| formula | symmetry | system | functional | result |
|---|---|---|---|---|
| C12H8CuN10 | P2_1/c, #14 | - | r2SCAN+rVV10 | formation energy per atom 0.16 eV per atom |
| ZrMo2O8 | P-3m1, #164 | -1% [1-100] uniaxial strain | HSE06+D3 | computed energy band gap 4.72 eV |